First-principles data

We ran GLLB-SC on Ga7AlTe2Se6 [P3m1] and found that its calculated lowest direct bandgap is 1.537 eV.
When Nb4Ir5Ga [Pmmm] is calculated with r2SCAN meta-GGA, the average interband ε₂ between 800 and 2500 nm is 38.
We ran r2SCAN meta-GGA on TiMn4Pd15 [P4/mmm] and found that its Drude plasma frequency is 3.39 eV, its root-mean-square Fermi velocity is 3.13 ×10⁵ m/s, its ρ0 × λ is 16.4 ×10⁻¹⁶ Ω m², its smallest principal plasma frequency is 2.69 eV, its ωp,max is 3.69 eV and its resistivity scaling figure of merit ρλ for the best axis is 13.7 ×10⁻¹⁶ Ω m².
When KAlZr2O6 [Pmmm] is calculated with DFT (PBEsol), the E_form is -2.90 eV per atom.
We ran r2SCAN meta-GGA on AgMnS2 [C2/m] and found that its Drude plasma frequency is 1.88 eV, its root-mean-square Fermi velocity is 3.48 ×10⁵ m/s, its ρ0 × λ is 51.5 ×10⁻¹⁶ Ω m², its smallest principal plasma frequency is 1.35 eV, its ωp,max is 2.13 eV and its resistivity scaling figure of merit ρλ for the best axis is 38.5 ×10⁻¹⁶ Ω m².
We ran r2SCAN meta-GGA on the (010) surface of LaMgB3O7 [Cmme] (ending in half a plane of LaO over BO) and found that its La surface-atom displacement along the outward normal, referenced to the slab center is -0.33 Å and its O surface-atom displacement along the outward normal, referenced to the slab center is 0.09 Å.
When Mg2Pd2In [P4/mbm] is calculated with r2SCAN meta-GGA, the volume-normalized absorption cross section of a small nanosphere in water (400–700 nm) is 23 μm²/μm³ and the volume-normalized absorption cross section of a small nanosphere in water (700–1350 nm) is 2.8 μm²/μm³.
We ran HSE06 hybrid DFT on C on O's site next to interstitial Cu in alpha-Al2O3 [R-3c] (remark: C_O–Cu_i(+5) can rearrange into a lower defect; C_O–Cu_i(+5) may not be converged; the host may rearrange around C_O–Cu_i(+5); a level of C_O–Cu_i may be missing) and found that its association energy (> 0 is attractive) for C_{O} (q = +3) + Cu_{i} (q = +2) ⇌ (C_{O}-Cu_{i}) (q = +5) is -0.88 eV.
When a (110)-oriented surface of RbKBrI [P4/mmm] (6.9 Å thick film) is calculated with DFT (PBEsol), the surface formation energy is 0.10 J m⁻².
We ran r2SCAN meta-GGA on NbW2Mo [Immm] and found that its lightness (L*) is 80, its CIELAB a* is 2, its b* is 2 and its chroma C* is 2.
When amorphous Nb0.8Sn0.2O2.4 on GaN is calculated with r2SCAN with hybrid band edges (remark: a learned potential made the glass), the VBO (GaN − Nb0.8Sn0.2O2.4) is 1.47 eV.
When Cu2SnSeS2 [Cc] is calculated with r2SCAN meta-GGA, the magnetic moment per atom is 0.00 μ_B/atom.